We ran r2SCAN+rVV10 on CaZn2As2 (P-3m1) and found that its volume of the conventional unit cell is 102.7 Å³ and its number of atoms in the cell is 5. When Nb2C (Fd-3m) is calculated with r²SCAN, the volume of the conventional unit cell (48 atoms) is 680.2 Å³.